1. Mg4ZnSe5 (No. 160): r2SCAN+rVV10 unit cell volume (hexagonal axes) 758.7 Å³, number of formula units Z 3
2. Sr2BiSbO6 (No. 146): r²SCAN cell volume V (hexagonal axes) 468.6 Å³, number of formula units Z 3
3. NaLiNb2O6 (No. 146): MACE-MPA-0 (machine-learned potential) cell volume V (hexagonal axes) 359.7 Å³, number of atoms in the cell 30
4. Mg2Al2O5 (No. 10): r²SCAN volume of the unit cell (Z = 8) 675.4 Å³, volume per atom 9.380 Å³